DFT results

At the r²SCAN level, Mg₃TeO₆ (space group R-3, rhombohedral) (at 300 K) shows a κ_L,a of 8.4 W/(m·K), a phonon thermal conductivity along b of 8.4 W/(m·K) and a κ_L along c of 8.4 W/(m·K).

At the r2SCAN+rVV10 level, Ga₂SeS (space group P-3m1, trigonal) (at 600 K) shows a κ_L,a of 12 W/(m·K), a phonon thermal conductivity along b of 12 W/(m·K) and a κ_L along c of 0.89 W/(m·K).

According to r²SCAN, LiLa(CO3)2 (space group C2/c) (at 300 K) has a phonon thermal conductivity along b of 2.0 W/(m·K).

According to r²SCAN, CaBe2N2 (space group I4/mcm) (at 300 K) has a κ_L,a of 19 W/(m·K), a phonon thermal conductivity along b of 19 W/(m·K) and a κ_L along c of 7.8 W/(m·K).

According to r2SCAN+U, FeSc₂SnO₆ (space group P1, triclinic) (at 600 K) has a lattice heat conductivity of 4.2 W/(m·K), a k_L (no isotope scattering) of 4.2 W/(m·K), a polycrystalline lattice thermal conductivity (100 nm grain size) of 3.2 W/(m·K), a thermal diffusivity α (lattice only) of 1.3 mm²/s, a C_V per unit volume of 3.30 MJ/(m³ K) and a heat-capacity-weighted relative anharmonic linewidth (% of phonon frequency) of 3.9.

At the r²SCAN level, orthorhombic perovskite NaMgH₃ (at 300 K) shows a κ_L,a of 6.2 W/(m·K), a phonon thermal conductivity along b of 6.2 W/(m·K) and a κ_L along c of 5.6 W/(m·K).

At the r2SCAN+U level, BiMgCo₃O₈ (space group R-3m, rhombohedral) (at 300 K) shows a κ_L,a of 26 W/(m·K), a phonon thermal conductivity along b of 26 W/(m·K) and a κ_L along c of 18 W/(m·K).

At the r2SCAN+rVV10 level, Ba₂TeF₂ (space group I4/mmm, tetragonal) (at 600 K) shows a lattice heat conductivity of 1.9 W/(m·K), a k_L (no isotope scattering) of 1.9 W/(m·K), a polycrystalline lattice thermal conductivity (100 nm grain size) of 1.5 W/(m·K), a thermal diffusivity α (lattice only) of 1.2 mm²/s, a C_V per unit volume of 1.55 MJ/(m³ K) and a heat-capacity-weighted relative anharmonic linewidth (% of phonon frequency) of 4.1.

According to r²SCAN, La2B8O15 (space group P2/c) (at 600 K) has a lattice heat conductivity of 3.9 W/(m·K), a k_L (no isotope scattering) of 3.9 W/(m·K), a polycrystalline lattice thermal conductivity (100 nm grain size) of 3.5 W/(m·K), a thermal diffusivity α (lattice only) of 1.0 mm²/s, a C_V per unit volume of 3.84 MJ/(m³ K) and a heat-capacity-weighted relative anharmonic linewidth (% of phonon frequency) of 2.3.

At the r2SCAN+U+rVV10 level, HfVBr6 (space group P-31m) (at 600 K) shows a κ_L,a of 0.29 W/(m·K), a phonon thermal conductivity along b of 0.29 W/(m·K) and a κ_L along c of 2.8 W/(m·K).

At the r²SCAN level, PtGaTaO₆ (space group P4₂nm, tetragonal) (at 600 K) shows a κ_L,a of 6.5 W/(m·K), a phonon thermal conductivity along b of 6.5 W/(m·K) and a κ_L along c of 6.7 W/(m·K).

According to r2SCAN+U, Ca₂TaWO₆ (space group R3, rhombohedral) (at 300 K) has a κ_L,a of 3.5 W/(m·K), a phonon thermal conductivity along b of 3.5 W/(m·K) and a κ_L along c of 2.9 W/(m·K).

At the r²SCAN level, KIn(TeO₃)₂ (space group Pnma, orthorhombic) (at 300 K) shows a lattice heat conductivity of 1.5 W/(m·K), a k_L (no isotope scattering) of 1.5 W/(m·K), a polycrystalline lattice thermal conductivity (100 nm grain size) of 1.3 W/(m·K), a thermal diffusivity α (lattice only) of 0.73 mm²/s, a C_V per unit volume of 2.04 MJ/(m³ K) and a heat-capacity-weighted relative anharmonic linewidth (% of phonon frequency) of 4.8.

At the r²SCAN level, Er3NiGaS7 (space group P63) (at 600 K) shows a κ_L,a of 0.77 W/(m·K), a phonon thermal conductivity along b of 0.77 W/(m·K) and a κ_L along c of 1.2 W/(m·K).

At the r2SCAN+rVV10 level, Sr3CaS4 (space group P4/mmm) (at 300 K) shows a κ_L,a of 10 W/(m·K), a phonon thermal conductivity along b of 10 W/(m·K) and a κ_L along c of 7.1 W/(m·K).

At the r²SCAN level, BaSr₃Si₂ (space group Pmc2₁, orthorhombic) (at 300 K) shows a lattice heat conductivity of 1.1 W/(m·K), a k_L (no isotope scattering) of 1.1 W/(m·K), a polycrystalline lattice thermal conductivity (100 nm grain size) of 0.84 W/(m·K), a thermal diffusivity α (lattice only) of 0.93 mm²/s, a C_V per unit volume of 1.15 MJ/(m³ K) and a heat-capacity-weighted relative anharmonic linewidth (% of phonon frequency) of 2.4.

At the r²SCAN level, Mg₂ScCr₃Se₈ (space group R-3m, rhombohedral) (at 300 K) shows a lattice heat conductivity of 9.3 W/(m·K), a k_L (no isotope scattering) of 9.6 W/(m·K), a polycrystalline lattice thermal conductivity (100 nm grain size) of 4.3 W/(m·K), a thermal diffusivity α (lattice only) of 5.5 mm²/s, a C_V per unit volume of 1.70 MJ/(m³ K) and a heat-capacity-weighted relative anharmonic linewidth (% of phonon frequency) of 0.73.

At the r2SCAN+U level, NiSO₄ (space group Pmn2₁, orthorhombic) (at 600 K) shows a lattice heat conductivity of 3.2 W/(m·K), a k_L (no isotope scattering) of 3.3 W/(m·K), a polycrystalline lattice thermal conductivity (100 nm grain size) of 2.6 W/(m·K), a thermal diffusivity α (lattice only) of 0.95 mm²/s, a C_V per unit volume of 3.40 MJ/(m³ K) and a heat-capacity-weighted relative anharmonic linewidth (% of phonon frequency) of 3.7.

At the r2SCAN+rVV10 level, HgCd4Se5 (space group R3m) (at 300 K) shows a lattice heat conductivity of 1.4 W/(m·K), a k_L (no isotope scattering) of 1.4 W/(m·K), a polycrystalline lattice thermal conductivity (100 nm grain size) of 1.1 W/(m·K), a thermal diffusivity α (lattice only) of 0.98 mm²/s, a C_V per unit volume of 1.40 MJ/(m³ K) and a heat-capacity-weighted relative anharmonic linewidth (% of phonon frequency) of 4.7.

According to r²SCAN, LaZr₂F₁₁ (space group Ibam, orthorhombic) (at 300 K) has a lattice heat conductivity of 1.0 W/(m·K), a k_L (no isotope scattering) of 1.0 W/(m·K), a polycrystalline lattice thermal conductivity (100 nm grain size) of 1.0 W/(m·K), a thermal diffusivity α (lattice only) of 0.46 mm²/s, a C_V per unit volume of 2.24 MJ/(m³ K) and a heat-capacity-weighted relative anharmonic linewidth (% of phonon frequency) of 7.2.

At the r²SCAN level, RuSi₂ (space group Cmce, orthorhombic) (at 600 K) shows a lattice heat conductivity of 9.6 W/(m·K), a k_L (no isotope scattering) of 9.8 W/(m·K), a polycrystalline lattice thermal conductivity (100 nm grain size) of 6.9 W/(m·K), a thermal diffusivity α (lattice only) of 3.4 mm²/s, a C_V per unit volume of 2.84 MJ/(m³ K) and a heat-capacity-weighted relative anharmonic linewidth (% of phonon frequency) of 0.86.

According to r²SCAN, FePS (space group P2₁/c, monoclinic) (at 600 K) has a κ_L,a of 28 W/(m·K), a phonon thermal conductivity along b of 29 W/(m·K) and a κ_L along c of 30 W/(m·K).

At the r²SCAN level, monoclinic Y₄Al₂O₉ (at 300 K) shows a lattice heat conductivity of 3.3 W/(m·K), a k_L (no isotope scattering) of 3.3 W/(m·K), a polycrystalline lattice thermal conductivity (100 nm grain size) of 2.3 W/(m·K), a thermal diffusivity α (lattice only) of 1.4 mm²/s, a C_V per unit volume of 2.31 MJ/(m³ K) and a heat-capacity-weighted relative anharmonic linewidth (% of phonon frequency) of 2.7.

At the r²SCAN level, sigma-Ta₂Al (space group P4₂/mnm, tetragonal) (at 600 K) (remark: metallic, and in good metals electrons carry most of the heat; the lattice part leaves out scattering by electrons, so may be too high) shows a lattice heat conductivity of 9.9 W/(m·K), a k_L (no isotope scattering) of 9.9 W/(m·K), a polycrystalline lattice thermal conductivity (100 nm grain size) of 6.2 W/(m·K), a thermal diffusivity α (lattice only) of 4.1 mm²/s, a C_V per unit volume of 2.39 MJ/(m³ K) and a heat-capacity-weighted relative anharmonic linewidth (% of phonon frequency) of 0.84.